First-principles data

tetragonal ordered Mg0.5Hg0.5Te (space group P-4m2)
functional: r²SCAN and r²SCAN+rVV10
remark: signs depend on the cell's orientation
linear electrooptic coefficient r51 (electronic only): 5.68 pm/V
linear electrooptic coefficient r13 (electronic only): 5.31 pm/V

orthorhombic ordered Ga0.2Al0.8Sb (space group Imm2)
functional: r²SCAN and r²SCAN+rVV10
remark: signs depend on the cell's orientation
linear electrooptic coefficient r13 (electronic only): -3.07 pm/V
linear electrooptic coefficient r51 (electronic only): -3.09 pm/V
linear electrooptic coefficient r42 (electronic only): 2.95 pm/V
linear electrooptic coefficient r23 (electronic only): 2.96 pm/V
linear electrooptic coefficient r33 (electronic only): -0.08 pm/V

monoclinic ordered Mg0.125Zn0.875O (space group Cm)
functional: r²SCAN
remark: signs depend on the cell's orientation
linear electrooptic coefficient r11 (electronic only): 3.64 pm/V
linear electrooptic coefficient r21 (electronic only): -1.44 pm/V
linear electrooptic coefficient r31 (electronic only): -1.42 pm/V
linear electrooptic coefficient r62 (electronic only): -1.42 pm/V
linear electrooptic coefficient r53 (electronic only): -1.40 pm/V
linear electrooptic coefficient r42 (electronic only): -0.24 pm/V

monoclinic V2O5 (space group Cc)
functional: r²SCAN
remark: signs depend on the cell's orientation
linear electrooptic coefficient r33 (electronic only): -3.04 pm/V
linear electrooptic coefficient r11 (electronic only): -3.41 pm/V
linear electrooptic coefficient r42 (electronic only): -0.78 pm/V
linear electrooptic coefficient r62 (electronic only): -0.78 pm/V
linear electrooptic coefficient r51 (electronic only): -1.03 pm/V
linear electrooptic coefficient r31 (electronic only): 0.80 pm/V